Computed values

PBE+D3 predicts that MgZnO2 (R3m) has a unit cell volume (hexagonal axes) of 147.3 Å³ and a number of formula units Z of 3.

r2SCAN meta-GGA predicts that CrB-type BNb (Cmcm) has a cell volume V of 91.34 Å³, a number of formula units Z of 4 and a volume per atom of 11.42 Å³.

DFT-LDA predicts that rhombohedral N2NaTa (R-3m) has a conventional cell volume (hexagonal axes) of 137.6 Å³, a number of formula units Z of 3 and a volume per atom of 11.47 Å³.

GFN1-xTB (tight binding) gives cubic Pt7Sb (Fm-3m) a conventional cell volume of 506.7 Å³ and a number of formula units Z of 4.

r2SCAN meta-GGA gives monoclinic MnS4Ti2 (C2/m) a unit-cell volume of 248.5 Å³ and a number of formula units Z of 2.

r2SCAN meta-GGA predicts that monoclinic Ag3Co3SSe5 (Cm) has a volume of the conventional unit cell of 469.4 Å³ and a number of atoms in the cell of 24.

r2SCAN meta-GGA predicts that tetragonal Ag3Zr2 (P4/nmm) has a conventional cell volume of 193.4 Å³ and a number of atoms in the cell of 10.

r2SCAN meta-GGA predicts that tetragonal Li2Mg5S6 (P42/nmc) has a cell volume V of 546.5 Å³, a number of formula units Z of 2 and a volume per atom of 21.02 Å³.

r2SCAN meta-GGA gives tetragonal Cl3Cs (P4/mmm) a unit-cell volume of 163.0 Å³ and a number of formula units Z of 1.

MACE-MPA-0 (machine-learned potential) gives Sc2FeVO6 (R3) a volume of the unit cell (hexagonal axes, 30 atoms) of 340.4 Å³.

r2SCAN meta-GGA predicts that Pd3Te4 (R-3m) has a cell volume V (hexagonal axes, Z = 3) of 502.3 Å³.

r²SCAN+rVV10 gives monoclinic FePd6Zn5 (C2/m) a cell volume V (Z = 2) of 329.9 Å³.